With r2SCAN + SOC, we obtain for NaAuBr4·2H2O (space group Pnma) a valence-band spin-splitting energy of 0.00 meV, a linear-in-k valence-band spin-splitting parameter of 0.00 eV Å, a conduction band spin-splitting energy of 0.00 meV and a linear spin-splitting coefficient of the conduction band of 0.00 eV Å.

Calculations on Na4In3GaS8 (space group R-3m) with r2SCAN + SOC yield a valence-band spin-splitting energy of 0.00 meV, a linear-in-k valence-band spin-splitting parameter of 0.00 eV Å, a conduction band spin-splitting energy of 0.00 meV and a linear spin-splitting coefficient of the conduction band of 0.00 eV Å.

Calculations on La2OSeF2 (space group P63/m) with r2SCAN + SOC yield a valence-band spin-splitting energy of 0.00 meV, a linear-in-k valence-band spin-splitting parameter of 0.00 eV Å, a conduction band spin-splitting energy of 0.00 meV and a linear spin-splitting coefficient of the conduction band of 0.00 eV Å.

Calculations on BaY4Si5O17 (space group P21/m) with r2SCAN + SOC yield a valence-band spin-splitting energy of 0.00 meV, a linear-in-k valence-band spin-splitting parameter of 0.00 eV Å, a conduction band spin-splitting energy of 0.00 meV and a linear spin-splitting coefficient of the conduction band of 0.00 eV Å.

Calculations on InGaSe3 (space group Cmc21) with r2SCAN + SOC yield a valence-band spin-splitting energy of 73 meV, a conduction band spin-splitting energy of 0.00 meV and a linear spin-splitting coefficient of the conduction band of 0.10 eV Å.

Calculations on Pb12Ta9O20F29 (space group I4/m) with r2SCAN + SOC yield a valence-band spin-splitting energy of 0.00 meV, a linear-in-k valence-band spin-splitting parameter of 0.00 eV Å, a conduction band spin-splitting energy of 0.00 meV and a linear spin-splitting coefficient of the conduction band of 0.00 eV Å.

Calculations on NaAgZrSe3 (space group P21/m) with r2SCAN + SOC yield a valence-band spin-splitting energy of 0.00 meV, a linear-in-k valence-band spin-splitting parameter of 0.00 eV Å, a conduction band spin-splitting energy of 0.00 meV and a linear spin-splitting coefficient of the conduction band of 0.00 eV Å.

Calculations on PbFCl-type BaHBr with r2SCAN + SOC yield a valence-band spin-splitting energy of 0.00 meV, a linear-in-k valence-band spin-splitting parameter of 0.00 eV Å, a conduction band spin-splitting energy of 0.00 meV and a linear spin-splitting coefficient of the conduction band of 0.00 eV Å.